- Ca₄NiHf₃O₁₂ in P1̄: r2SCAN+U unit cell volume (20 atoms) 240.6 Å³
- CsOH (cesium hydroxide) in Pnma: r²SCAN unit cell volume (12 atoms) 222.6 Å³, volume per atom 18.55 Å³
- antiferrodistortive STO: SevenNet-0 (machine-learned potential) unit cell volume 245.1 Å³, number of atoms in the cell 20
- CeCdF₆ in P2₁/m: r²SCAN unit cell volume (16 atoms) 204.0 Å³
- Zr₄Se₇S in Cm: r2SCAN+D3(BJ) unit cell volume (24 atoms) 613.9 Å³, volume per atom 25.58 Å³
- TaNbFe in Fmmm: GGA-PBEsol unit cell volume (Z = 8) 364.9 Å³
- Ir₇Zn in Fm3̄m: rMS-RPBEl unit cell volume 445.8 Å³, number of formula units Z 4, volume per atom 13.93 Å³
- GeZnSSe in P6̄m2: DFT-LDA unit cell volume 196.3 Å³, number of formula units Z 2
- Cu₃Ag₄ in I4/mmm: r²SCAN unit cell volume (Z = 2) 207.3 Å³
- AgAuSSe in R3m: DFT-LDA unit cell volume (hexagonal axes, Z = 3) 271.1 Å³, volume per atom 22.60 Å³
- InTiN₂ in R3̄m: GGA-PBEsol unit cell volume (hexagonal axes) 133.0 Å³, number of formula units Z 3
- LaYTe2N6 in Amm2: r²SCAN unit cell volume 306.1 Å³, number of formula units Z 2
- RhNi₃CuAl₅ in P4mm: SevenNet-0 (machine-learned potential) unit cell volume 126.5 Å³, number of formula units Z 1
- Na₂B₈O₁₃ (disodium octaborate) in P2₁/c: revTPSS unit cell volume 1018 Å³, number of atoms in the cell 92
- Pd₆Al in R3̄: SevenNet-0 (machine-learned potential) unit cell volume (hexagonal axes) 319.3 Å³, number of atoms in the cell 21, volume per atom 15.21 Å³
- SnInSeS in R3m: GGA-PBEsol unit cell volume (hexagonal axes) 290.6 Å³, number of formula units Z 3, volume per atom 24.21 Å³
- TaSiGe2 in R3m: GGA-PBE unit cell volume (hexagonal axes, Z = 3) 280.5 Å³
- CoNi₃Si₈ in Cmmm: optB86b-vdW unit cell volume 313.5 Å³, number of formula units Z 2
- Zn₃Se₂Te in C222: r²SCAN unit cell volume 268.2 Å³, number of formula units Z 2
- Lu₄B₂O₉ in P2₁/c: HSE unit cell volume 725.4 Å³, number of atoms in the cell 60
- Ru₃Co in P6̄m2: r²SCAN (remark: doubtful) unit cell volume 51.74 Å³, number of atoms in the cell 4
- C₂₂H₁₄N₂ in P2₁/c: r2SCAN+rVV10 unit cell volume (Z = 2) 684.0 Å³, volume per atom 9.000 Å³
- ZrNbP in I4/mmm: r²SCAN unit cell volume 207.6 Å³, number of atoms in the cell 12, volume per atom 17.30 Å³
- Gd2Ti2O7 in C2/m: GGA-PBEsol unit cell volume (Z = 2) 329.8 Å³, volume per atom 14.99 Å³
- FePt4Co4 in I4/mmm: GGA-PBEsol unit cell volume 229.3 Å³, number of atoms in the cell 18
- NiGa₂ in Fm3̄m: r²SCAN unit cell volume (Z = 4) 178.1 Å³
- MoWSe6 in P4cc: GFN1-xTB (tight binding) unit cell volume 420.8 Å³, number of formula units Z 2, volume per atom 26.30 Å³
- NbRhSn in F4̄3m: WC unit cell volume 231.1 Å³, number of formula units Z 4, volume per atom 19.26 Å³
- Hf₆AuSn in Pm3̄: r²SCAN unit cell volume 166.4 Å³, number of formula units Z 1
- HfGeSn₂O₈ in I4̄m2: MACE-MPA-0+D3(BJ) (machine-learned potential) unit cell volume 301.6 Å³, number of atoms in the cell 24
- Zr₄AuZn₃ in P4/mmm: r²SCAN unit cell volume (8 atoms) 149.9 Å³, volume per atom 18.74 Å³
- NiCuAl₃ in P3m1: GGA-PBEsol unit cell volume 69.81 Å³, number of atoms in the cell 5